formula, symmetry, functional, remark, result
trigonal sulfur (S), P3₂21, GGA-PBEsol, doubtful, conventional cell volume (3 atoms) 72.42 Å³
tetragonal MoPt₂Ni, P4/mmm, SOGGA, -, cell volume V 55.30 Å³; number of atoms in the cell 4
cubic SnPo, F-43m, r²SCAN, -, unit cell volume 386.8 Å³; number of atoms in the cell 8
tetragonal lithium tetraselenophosphate (Li₃PSe₄), I-42m, GGA-PBEsol, -, volume of the unit cell (Z = 2) 359.6 Å³